CaNiO3 [I4/mcm], (100) surface, 7.6 Å film | DFT (PBEsol) (remark: doubtful) | surface formation energy 0.98 J m-2
Ca2NI [P63/mmc], pressurized to 1 GPa | DFT (PBEsol) | V/N 21.6 Å³ per atom
NiAl [P213] | r2SCAN meta-GGA | principal EFG component Vzz at the Ni site 0.52 ×10²¹ V/m² | Ni-site field-gradient asymmetry parameter 0.00 | size of the Ni NMR quadrupolar coupling CQ 2.05 MHz | highest ν_NQR(Ni) 1.02 MHz | principal EFG component Vzz at the Al site -1.93 ×10²¹ V/m² | Al-site field-gradient asymmetry parameter 0.00
Ba3Au4P2 [C2/m] | r2SCAN+rVV10 | R(450 nm) 43 % | R(550 nm) 40 % | R(633 nm) 37 % | R(650 nm) 38 %